[r2SCAN+U] CoMnB2O5 in P-1: electron density-of-states effective mass = 28 m0, effective density of states in the conduction band at 300 K = 3.8e+21 per cm³, energy separation to the next conduction band of the same spin = 0.02 eV, effective hole mass = 6.5 m0, m_h* (DOS) = 9.9 m0, N_v at 300 K = 7.9e+20 per cm³
[r2SCAN+U] Bi₂FeHfO₆ in P2₁/c, No. 14: electron density-of-states effective mass = 2.5 m0, effective density of states in the conduction band at 300 K = 9.8e+19 per cm³, energy separation to the next conduction band of the same spin = 0.00 eV, m_h* (DOS) = 24 m0, N_v at 300 K = 2.9e+21 per cm³, ΔE to next VB (same spin) = 0.00 eV
[DFT-r2SCAN] HgRh₂Se₄ in Fd3̄m, No. 227: electron density-of-states effective mass = 0.95 m0, effective density of states in the conduction band at 300 K = 2.3e+19 per cm³, spacing of the two lowest CBs = 0.30 eV, effective hole mass = 2.0 m0, m_h* (DOS) = 10 m0, N_v at 300 K = 8.2e+20 per cm³
[r2SCAN+U] K₂Mo(BO₃)₂ in P1̄, No. 2: electron density-of-states effective mass = 7.0 m0, effective density of states in the conduction band at 300 K = 4.6e+20 per cm³, energy separation to the next conduction band of the same spin = 1.17 eV, effective hole mass = 4.3 m0, m_h* (DOS) = 4.7 m0, N_v at 300 K = 2.6e+20 per cm³
[r2SCAN+rVV10] C₄H₃O₂N₂I in P2₁, No. 4: electron density-of-states effective mass = 10 m0, effective density of states in the conduction band at 300 K = 8e+20 per cm³, spacing of the two lowest CBs = 0.00 eV, effective hole mass = 7.8 m0, m_h* (DOS) = 11 m0, N_v at 300 K = 9.6e+20 per cm³
[DFT-r2SCAN] BiSc₂OsO₈ in Cmmm, No. 65: electron density-of-states effective mass = 1.1 m0, effective density of states in the conduction band at 300 K = 3e+19 per cm³, energy separation to the next conduction band of the same spin = 0.00 eV, effective hole mass = 13 m0, m_h* (DOS) = 11 m0, N_v at 300 K = 9e+20 per cm³
[DFT-r2SCAN] GdAcO₃ in Pnma, No. 62: electron density-of-states effective mass = 0.37 m0, effective density of states in the conduction band at 300 K = 5.7e+18 per cm³, energy separation to the next conduction band of the same spin = 0.35 eV, effective hole mass = 4.4 m0, m_h* (DOS) = 11 m0, N_v at 300 K = 9.4e+20 per cm³
[r2SCAN+rVV10] TlIn₂PaBr₈ in P2/m, No. 10: electron density-of-states effective mass = 25 m0, effective density of states in the conduction band at 300 K = 3.1e+21 per cm³, spacing of the two lowest CBs = 0.17 eV, effective hole mass = 1.5 m0, m_h* (DOS) = 1.4 m0, N_v at 300 K = 4.1e+19 per cm³